Cl1 Li1 Na2 O1 (P4/mmm) | MS0 | CBM effective mass 0.42 mₑ
C12H15Cl3 (P-1) | r²SCAN+rVV10 | C–H nearest-neighbor distance 1.09 angstrom | nearest-neighbour spacing d(C–C) 1.40 angstrom | C–Cl nearest-neighbor distance 1.83 angstrom